Computed values

## cubic Ca2AuSb (space group #225), Se replacing Sb, in the growth that favours it most
r2SCAN+rVV10 with HSE06 band edges results
energy of formation for net charge +1 with the electron chemical potential at the VBM: 1.19 eV
energy of formation for net charge 0 with the electron chemical potential at the VBM: 1.51 eV

## hexagonal molybdenum ditelluride, at 300 K
r2SCAN+rVV10 results
median phonon group velocity (heat-carrying modes, κ_max direction): 1.9 km s⁻¹
median heat-carrier lifetime in the most thermally conductive direction: 35 ps

## orthorhombic LaW2B6 (space group #71)
r2SCAN results
shear elastic modulus: 180 GPa
modulus of elasticity: 436 GPa
Poisson ratio (ν): 0.21
volumetric mass density: 9.81 g/cm3
incompressibility K: 249 GPa
universal anisotropy index A^U: 0.31

## rock-salt BaSe (space group Fm-3m)
r2SCAN+rVV10 results
Ba 5p PDOS per atom integrated over occupied states: 6.0
band center ε_5p − E_VBM of occupied Ba states: -11.92 eV
Se 4p PDOS per atom integrated over occupied states: 5.5
band center ε_4p − E_VBM of occupied Se states: -0.83 eV

## trigonal CaPtMoO6 (space group #149)
r2SCAN+rVV10 results
V/N: 12.8 Å³ per atom

## cubic Mg3ZnS4 (space group #215), electrons
r2SCAN with spin–orbit coupling results
absolute Seebeck coefficient S(T = 300 K) at doping level N = 1e+18 cm⁻³: -324 μV K⁻¹
absolute Seebeck coefficient S(T = 300 K) at doping level N = 1e+19 cm⁻³: -144 μV K⁻¹
absolute Seebeck coefficient S(T = 300 K) at doping level N = 1e+20 cm⁻³: -39 μV K⁻¹

## hexagonal Sc3CoIn (space group #194), -2.4% uniaxial strain along [1-100]
PBEsol results
calculated band gap: 0.00 eV

## KPb2CeSe4 (space group P2/m)
r2SCAN+rVV10 results
electron effective mass me* along the b direction: 3.7 m0
conduction-band effective mass at 20° from the c axis: 25 m0
electron mass in a direction 20° away from the perpendicular to the b–c plane: 27 m0

## monoclinic TaNbO5 (space group #9), holes
HSE06 with spin–orbit coupling results
absolute Seebeck coefficient S(T = 900 K) at doping level N = 1e+18 cm⁻³: 812 μV K⁻¹
absolute Seebeck coefficient S(T = 900 K) at doping level N = 1e+19 cm⁻³: 614 μV K⁻¹
absolute Seebeck coefficient S(T = 900 K) at doping level N = 1e+20 cm⁻³: 417 μV K⁻¹
absolute Seebeck coefficient S(T = 900 K) at doping level N = 1e+21 cm⁻³: 226 μV K⁻¹

## orthorhombic KDyMo2O8 (space group #60)
r2SCAN results
bulk modulus B: 36 GPa

## α-alumina (space group #167), F replacing O adjacent to Hf replacing Al
PBE0 results
remark: some electrons of F_O–Hf_Al(-3) may be the host's own; some electrons of F_O–Hf_Al(-4) may be the host's own
trap level Et − Ev (3−/4−): 8.32 eV

## tetragonal Ta3Ru4Zn (space group #123)
r2SCAN results
mean Bader charge on tantalum atoms: 1.29 e
mean Bader charge on ruthenium atoms: -1.04 e
mean Bader charge on zinc atoms: 0.28 e

## orthorhombic SrZnAl3 (space group #63)
r2SCAN results
Zn quadrupolar coupling magnitude: 8.97 MHz
highest pure quadrupole resonance frequency of zinc: 2.68 MHz

## orthorhombic V2ReSi (space group #40)
r2SCAN results
V 3d projected DOS at the Fermi level (states/eV per V atom): 0.71
Re 5d projected DOS at the Fermi level (states/eV per Re atom): 0.39
Si 3p projected DOS at the Fermi level (states/eV per Si atom): 0.086

## Bi3ZrIr4O14 (space group R-3m)
PBEsol results
volumetric mass density: 10.72 g/cm3
E_hull (compound itself excluded from the hull): 50 meV atom⁻¹
DOS at EF: 0.37 per eV per atom

## LaNiBi (space group F-43m)
r2SCAN results
shear elastic modulus: 40.2 GPa
modulus of elasticity: 103 GPa
Poisson ratio (ν): 0.28
volumetric mass density: 8.96 g/cm3
incompressibility K: 76.7 GPa
universal anisotropy index A^U: 1.3

## monoclinic BaZnFeF7 (space group #14)
r2SCAN+U results
calculated band gap: 3.49 eV

## tetragonal Hf9Ni11 (space group #87), at 2 GPa
r2SCAN results
volume change: -1.191 %

## tetragonal Mg2Rh5B2Ge (space group #127)
r2SCAN results
N(E) within ~0.4 eV of EF: 0.210 states/eV per atom

## orthorhombic MnCoB3 (space group #63)
r2SCAN results
Mn 3d PDOS per atom integrated over occupied states: 5.7
manganese 3d band centre (filled states only, Fermi level at zero): -3.19 eV
Co 3d PDOS per atom integrated over occupied states: 7.8
cobalt 3d band centre (filled states only, Fermi level at zero): -2.36 eV
B 2p PDOS per atom integrated over occupied states: 2.7
boron 2p band centre (filled states only, Fermi level at zero): -5.99 eV

## trigonal Zr3Fe8Ga (space group #156)
r2SCAN results
E_form: -0.15 eV/atom

## CdSbP (space group C2), S on P's site
r2SCAN+rVV10 with HSE06 band edges results
trap level Et − Ev (+/0): 0.70 eV
trap depth Ec − Et (+/0): 0.01 eV

## tetragonal Pd4CuIn3 (space group #123)
r2SCAN results
second-order elastic constant C11: 155 GPa
second-order elastic constant C12: 140 GPa
second-order elastic constant C13: 129 GPa
second-order elastic constant C33: 177 GPa
second-order elastic constant C44: 62.4 GPa
second-order elastic constant C66: 69.4 GPa

## BeSiN2 (010) (Pna2_1)/Ca3BiN (110) (Pm-3m) junction
r2SCAN+rVV10 results
work of separation: 0.89 J/m2
shortest interatomic distance across the interface: 2.42 Å
interface dipole Δ: 2.21 eV